Computed values

tetragonal Zr$_2$AgAu (No. 99) / r2SCAN meta-GGA / shear modulus 56.4 GPa / E 147 GPa / Poisson ratio (ν) 0.31 / crystallographic density D$_x$ 10.1 g/cm³ / bulk modulus of elasticity 127 GPa / universal anisotropy index A^U 0.61
LaMg12 (I4/mmm) / r2SCAN meta-GGA / shear modulus 30.9 GPa / E 73.8 GPa / Poisson ratio (ν) 0.19 / crystallographic density D$_x$ 2.27 g/cm³ / bulk modulus of elasticity 40.1 GPa / universal anisotropy index A^U 0.19
spherocobaltite (cobalt carbonate) / r2SCAN+U / shear modulus 62 GPa / E 160 GPa
cubic La$_3$ZnO (No. 221) / r2SCAN+rVV10 / shear modulus 36.4 GPa / E 93.0 GPa / Poisson ratio (ν) 0.28 / crystallographic density D$_x$ 6.64 g/cm³ / bulk modulus of elasticity 69.4 GPa / universal anisotropy index A^U 0.30